DFT results

crystal & symmetry & case & method & remark & result \\
\hline
K$_{3}$CsS$_{2}$ & P-4m2 & - & DFT-r2SCAN & - & r2SCAN band gap without spin-orbit coupling 2.39 eV \\
LaPd2GeP & I4mm & - & DFT-r2SCAN & - & plasma frequency 4.59 eV; square root of the mean-square Fermi velocity 6.28 ×10⁵ m/s; interconnect figure of merit ρλ 15.0 ×10⁻¹⁶ Ω m²; lowest Drude plasma frequency 4.17 eV; ħω_p (max) 5.33 eV; product of bulk resistivity and mean free path (ρ$_{0λ}$) along the optimal axis 11.9 ×10⁻¹⁶ Ω m² \\
Bi$_{2}$Mn$_{2}$Ca & P-3m1 & - & r2SCAN+rVV10 & - & electron effective mass m$_{n}$* (density of states) 3.0 m_0; N$_{C}$ (300 K) 1.3e+20 per cm³; separation between the lowest conduction band and the next one of the same spin 0.54 eV; effective hole mass 0.39 m_0; valence band DOS mass 0.74 m_0; N$_{V}$ (300 K) 1.6e+19 per cm³ \\
Zn$_{3}$Zr$_{2}$Ti & P4/mmm & - & DFT-HSE06 & - & B$_{0}$ 114 GPa \\
Sc$_{5}$YN$_{6}$ & C2/m & N vacancy, Wyck. 4i, x/a = 0.26, y/b = 0, z/c = 0.74 & r2SCAN with HSE06 band edges & further charges may be stable; Its formation energy is below zero at every Fermi level, so either the crystal takes up this defect in bulk, or a competing phase that would limit it isn't listed & charge-state transition level (3+/2+) referenced to the VBM 0.12 eV; charge-state transition level (3+/2+) under the CBM 0.84 eV \\
Ac$_{2}$CN$_{2}$S$_{2}$ & C2/m & - & DFT-r2SCAN & - & rms vibrational amplitude of Ac in the a direction at 298 K 0.083 angstrom; rms vibrational amplitude of Ac in the b direction at 298 K 0.086 angstrom; √⟨u_c²⟩ of Ac at 298 K 0.089 angstrom; rms vibrational amplitude of C in the a direction at 298 K 0.082 angstrom; rms vibrational amplitude of C in the b direction at 298 K 0.099 angstrom; √⟨u_c²⟩ of C at 298 K 0.092 angstrom \\
ZnAgCaSr & Amm2 & - & DFT-r2SCAN & - & Sr 4d PDOS at E$_{F}$ (states/eV/Sr atom) 0.75; Ca 3d PDOS at E$_{F}$ (states/eV/Ca atom) 0.54; Ag 4d PDOS at E$_{F}$ (states/eV/Ag atom) 0.028; Zn 3d PDOS at E$_{F}$ (states/eV/Zn atom) 0.005 \\
CsSbClF$_{3}$ & I-42m & (100) facet, terminated by a half layer of F, with a half layer of F and Sb$_{2}$Cl beneath, from the bulk band edges & DFT-HSE06 & - & surface ionization potential 6.75 eV \\
Ga$_{2}$InZnBa & Imm2 & - & DFT-r2SCAN & - & density of electronic states at ε$_{F}$ 0.38 per eV per atom \\
SrCuO2 & Cmcm & -2% biaxial strain in the (010) plane & DFT-PBEsol & - & lowest zone-center optical phonon frequency (negative if imaginary) 80.50 cm-1 \\
CH$_{7}$F$_{5}$N$_{6}$O$_{2}$S & P-1 & - & r2SCAN+rVV10 & - & elastic tensor component C$_{45}$ 3.4 GPa; elastic tensor component C$_{46}$ -0.5 GPa; elastic tensor component C$_{56}$ -2.4 GPa \\
Mo$_{2}$InTlO$_{8}$ & Pnma & - & DFT-r2SCAN & - & 5p-projected electron count per In site in the occupied bands 0.7; centre of gravity of the occupied In 5p states with respect to the top of the valence band -3.74 eV; 4d-projected electron count per Mo site in the occupied bands 3.4; centre of gravity of the occupied Mo 4d states with respect to the top of the valence band -3.59 eV; 2p-projected electron count per O site in the occupied bands 4.7; centre of gravity of the occupied O 2p states with respect to the top of the valence band -1.91 eV \\
Sr4Nb3MoO12 & Im-3m & - & DFT-r2SCAN & - & spin wave (SW) bandwidth W$_{SW}$ 604 meV \\
ZnRu$_{2}$Nb & Fm-3m & - & DFT-r2SCAN & - & elastic tensor component C$_{11}$ 318 GPa; elastic tensor component C$_{12}$ 195 GPa; elastic tensor component C$_{44}$ 111 GPa \\
ZnVP2O7 & P-1 & - & r2SCAN+U & - & paramagnetic Curie–Weiss temperature -15 K \\
InZnAg$_{5}$ & P4/mmm & Mg atom occupying an In lattice site, 1 out of 4 & DFT-PBEsol & - & substitution energy -0.44 eV \\